According to r²SCAN, orthorhombic ZnGeAsP in I2₁2₁2₁ has a hole polaron coupling constant α of 0.12 and a Fröhlich coupling constant α_e of 0.095.
At the r²SCAN level, Li7NbO6 in R3 shows a hole polaron coupling constant α of 4.4 and a Fröhlich coupling constant α_e of 5.9.
According to r²SCAN, orthorhombic LiGe₂N₃ in Cmc2₁ has a hole polaron coupling constant α of 1.9 and a Fröhlich coupling constant α_e of 0.67.